Cr4AlAgTe8 [F-43m] by r2SCAN with spin–orbit coupling => aluminum orbital moment m_orb for S ∥ a 0.002 μ_B, chromium orbital moment m_orb for S ∥ a 0.016 μ_B
VOBr2 [Immm] by r2SCAN+U+rVV10 => spin splitting between the valence band edges 0.09 eV, energy separation between the spin-up and spin-down conduction band minima 1.17 eV
AgCdAsO4 [I-4] by DFT (PBEsol) => mean atomic volume 16.3 Å3/atom
chalcopyrite MgSiAs2 [I-42d] by r2SCAN+rVV10 => compression modulus 67 GPa